Within r²SCAN+rVV10, Ta(100)/AlInN₂(010) [wurtzite (10-10)] (remark: this method failed a lab check: work of separation) is found to have a work of separation W_sep of 3.17 J/m^2.

Within r²SCAN, tetragonal AgCu₃Ba₂As₄ (P4̄m2) (remark: metallic, and in good metals electrons carry most of the heat) is found to have a B/G of 2.16, a longitudinal sound velocity of 4.13 km s⁻¹, a transverse acoustic velocity of 2.21 km s⁻¹, a Debye velocity of 2.46 km s⁻¹, a characteristic Debye temperature Θ of 267 K and an amorphous limit of the lattice thermal conductivity of 0.63 W m-1 K-1.